Simulation summary

1. OsAl2 (I4/mmm), temperature: 300: r2SCAN meta-GGA lattice thermal conductivity in its best direction at 300 K by the Boltzmann equation in r2SCAN 23.36 W/(m K), mean lattice thermal conductivity with one isotope of each element at 300 K by the Boltzmann equation in r2SCAN 23.55 W/(m K), share of the heat-carrying phonons' scattering that is by four-phonon collisions in r2SCAN at 300 K 3 %, free path beyond which half of the heat is carried at 300 K by the Boltzmann equation in r2SCAN 67.0 nm, lattice thermal conductivity along a at 300 K by the Boltzmann equation in r2SCAN 23.36 W/(m K), lattice thermal conductivity along b at 300 K by the Boltzmann equation in r2SCAN 23.36 W/(m K)